Computed values

compound  space group  system  theory  remark  result  experiment
Ga7BN8  Cm  V_Ga, 4b lattice site, (x, y, z) = (0.34, 0.24, 0.17), growth limit where this defect forms most easily  r2SCAN with HSE06 band edges  further charges may be stable  E_form at the VBM (q = +3) 3.86 eV; E_form at the VBM (q = +2) 3.54 eV; E_form at the VBM (q = +1) 4.36 eV; E_form at the VBM (q = 0) 5.92 eV; E_form at the VBM (q = -1) 7.87 eV; E_form at the VBM (q = -2) 9.65 eV  -
BaPt3  R-3m  -4.5% uniaxial strain along [11-20]  r²SCAN  -  atomic volume 24 Å^3/atom  -
NaMgSb  P4/nmm  -  LDA  -  ΔEf -0.5 eV/atom  -
MgHfCoNi  F-43m  -  r²SCAN  -  minimum Hf–Co interatomic distance 2.67 angstrom; minimum Mg–Co interatomic distance 2.67 angstrom; minimum Mg–Ni interatomic distance 2.67 angstrom  -
wurtz-kesterite Li2ZnSnS4  -  -  r²SCAN  -  shear elastic modulus 20.0 GPa; elastic modulus 51.8 GPa; Poisson's ratio 0.29; density 3.16 g/cm^3; bulk modulus (K) 41.8 GPa; universal elastic anisotropy index 0.19  Li2ZnSnS4 (phase not stated): density = 3.173 g/cm³ (calculated from X-ray cell)
6H-SiC(0001) contacted by Ga  -  -  r²SCAN  -  interface energy E_int 1.48 J/m^2  -
K2SbF5  P21/c  -  r²SCAN  -  EFG tensor eigenvalue Vzz for Sb -29.9 ×10²¹ V/m²; ηQ(Sb) 0.11; Sb quadrupolar coupling constant CQ (absolute value) 393 MHz; highest Sb NQR frequency 117 MHz  -
Mo2RuIr5Al4  I4/mmm  uniaxially strained by +0.8% along [100]  r²SCAN  -  min. optical phonon freq. at Γ (imag. as negative) 99.81 cm^-1  -
LaTeF  P63/mmc  temperature: 300 K  r²SCAN  -  lattice thermal conductivity along the a axis within a single 100 nm grain 3.3 W/m·K; κL along b in a single 100 nm grain 3.3 W/m·K; κL along c in a single 100 nm grain 4.0 W/m·K  -
AsP  C2/m  -  r2SCAN+rVV10  -  energy per unit area required to peel a layer from the bulk 11.2 meV/Å²; E_exfol/atom 64 meV per atom; exfoliation energy without layer relaxation 27.8 meV/Å²; exfoliation energy for a more favorable stacking order 11.7 meV/Å²  -
ordered AlP0.25As0.5Sb0.25  P-4m2  -  PET-OMat-S (machine-learned potential)  -  C44 46.95 GPa; Poisson's ratio from the Hill-averaged bulk and shear moduli 0.262; estimated Vickers hardness (empirical correlation) 5.553 GPa; longitudinal sound speed in the polycrystalline material 5.707 km s⁻¹; transverse sound velocity vt of the polycrystalline aggregate 3.243 km s⁻¹; θD from elastic constants 370.2 K  -
SnP2Se6  R3  -  r2SCAN+rVV10  -  upper limit of the phonon spectrum 467 cm^-1; mean vibrational frequency 186 cm^-1; Debye temp. (from avg. phonon frequency) 357 K; maximum phonon gap width Δω_max 114 cm^-1; phonon zero-point energy EZP 34.6 meV per atom; specific isochoric heat capacity cv at T = 298 K 0.313 J g⁻¹ K⁻¹  -